compound & space group & theory & result \\
\hline
Hf2Pt2GaBi & #115 & vdW-DF3-opt1 & unit-cell volume (6 atoms) 125.1 Å³; volume per atom 20.84 Å³ \\
MoTiSiGe3 & C2 & GAM & unit cell volume 170.5 Å³; number of atoms in the cell 12; volume per atom 14.21 Å³ \\